Computed values

ScMgRu4Ga2 in P4/mmm; r2SCAN with spin–orbit coupling; net spin magnetization 0.19 T